Calculations on Sc3Ni2Ge4 (C2/m) with DFT (r2SCAN) yield an imaginary dielectric function ε2 (interband only) at 3 eV of 15 and an imaginary dielectric function ε2 (interband only) at 5 eV of 11.
Calculations on La₃MgIn₁₂ (P4/mmm, No. 123) with DFT (r2SCAN) yield a 450 nm reflectance of 73 %, a 550 nm reflectance of 75 %, a 633 nm reflectance of 76 % and a 650 nm reflectance of 76 %.
Calculations on Hf2Ru3Sb2 (R3m) with hybrid DFT (HSE06) yield a theoretical band-gap energy of 1.09 eV.
Calculations on AgNiP (P6̄m2, No. 187) with GAM (remark: doubtful: it relaxed to a cell whose proportions differ from the given one's by over 8%) yield a min. optical phonon freq. at Γ (imag. as negative) of 96.24 cm^-1.
With hybrid DFT (HSE06), we obtain for Cd₄Hg₃S₆Se (R3m, No. 160) (at 1 GPa) a theoretical band-gap energy of 0.68 eV.
Calculations on Rb₂MnSe₂S (P1̄, No. 2) with r2SCAN+rVV10 yield an occupation n_3p per S atom of 4.8 and an occupied S 3p band center relative to the valence band maximum of -3.07 eV.
With r2SCAN+U, we obtain for CsNaFeO₃ (Cmcm, No. 63) a NN Fe–O separation of 1.81 Å, a NN Na–O separation of 2.38 Å and a NN Cs–O separation of 2.86 Å.
With DFT (r2SCAN), we obtain for ZrWSi (Pnma) (remark: metallic, and in good metals electrons carry most of the heat) a Wiedemann–Franz estimate of κe at T = 300 K of 24 W/mK, a bulk modulus divided by modulus of rigidity of 1.74, a longitudinal acoustic velocity of 5.95 km/s, a shear sound velocity of 3.39 km/s, an average sound speed v_avg of 3.77 km/s, a Debye characteristic temperature of 438 K and a minimum lattice thermal conductivity κ_min of 1.1 W/mK.
With DFT (r2SCAN), we obtain for NiPt (Pmmm, No. 47) an occupation n_3d per Ni atom of 8.7, an occupied Ni 3d band centre relative to EF of -2.14 eV, an occupation n_5d per Pt atom of 9.0 and an occupied Pt 5d band centre relative to EF of -3.74 eV.
Calculations on Ca2Al2Te5 (P-3m1) with HSE06+D3 yield a theoretical band-gap energy of 1.12 eV.
With DFT (r2SCAN), we obtain for La₈Po₃O₈Se (P4/mmm, No. 123) an electric field gradient Vzz at Se of -3.77 ×10²¹ V/m² and a selenium electric field gradient (EFG) asymmetry parameter of 0.00.
Calculations on the (001) facet of Ba(N₃)Cl (P2₁/m, No. 11) (N-terminated, with 2 N beneath) with DFT (r2SCAN) yield an E_surf of 0.19 J m⁻².